r²SCAN predicts that GaCaGe in P63/mmc has an electron occupation of the 4p subshell per germanium atom of 3.4 and a centre of gravity of the occupied Ge 4p states with respect to the Fermi energy of -3.09 eV. r²SCAN+rVV10 gives In2CuAgSe4 in I-4 a ⟨V_Bader⟩(Ag) of 23.4 Å^3, a ⟨V_Bader⟩(Cu) of 15.6 Å^3, a ⟨V_Bader⟩(In) of 21.2 Å^3 and a ⟨V_Bader⟩(Se) of 31.3 Å^3. r²SCAN predicts that Mg2RhIn in P63/mmc has a hyperbolic window width of 0.00 eV and an interband ε_2 averaged over 800–2500 nm of 23. r²SCAN+rVV10 gives TiK2Sb2S6 in C2/m a distance to the convex hull of 27 meV/atom, a cohesive energy per atom of 3.82 eV/atom, a ρ of 3.33 g cm⁻³ and a formation energy E_f calculated with spin–orbit coupling (SOC) of -1.013 eV/atom. r²SCAN predicts that Ga3ZnNi3 in Ia-3d (remark: metallic, and in good metals electrons carry most of the heat) has a B/G of 2.01, a speed of sound (longitudinal) of 5.54 km/s, a shear-wave speed c_s of 3.03 km/s, a mean acoustic wave velocity of 3.38 km/s, a T_Debye of 428 K and a lower limit of lattice thermal conductivity of 1.2 W m⁻¹ K⁻¹. r²SCAN gives the (001) surface of La2ZnGa10 in I4/mmm (ending in half a plane of Zn over 2 Ga) an E_vac − E_F of 4.61 eV. r²SCAN gives RhRuMnV in F-43m an Im ε_inter at ħω = 3 eV of 27 and an Im ε_inter at ħω = 5 eV of 11. GGA-PBEsol predicts that Al2InFe in I4/mmm has a lowest zone-center optical phonon frequency (negative if imaginary) of 75.34 cm^-1. r²SCAN+rVV10 predicts that Ti2NiTe5 in P63/mmc (remark: the magnetic order is undecided) has a maximum on-site magnetic moment of 0.55 Bohr magnetons, a spontaneous magnetization of 0.00 T, a magnitude of the spin polarisation of the Fermi-level density of states of 0.00 % and a ferromagnetic stabilization energy relative to the lowest competing magnetic order of -1 meV per magnetic atom. r²SCAN gives CrBaS2 in P4/nmm an atomic volume of 24.4 A^3/atom. HSE gives Au3Ta5 in P4/mmm (in the unit cell of Zr5Au3) a D(E) averaged from about 0.2 eV below to about 0.2 eV above E_F of 0.955 states/eV per atom. HSE predicts that ZnCdTe2 in P3m1 has a calculated E_gap of 1.64 eV.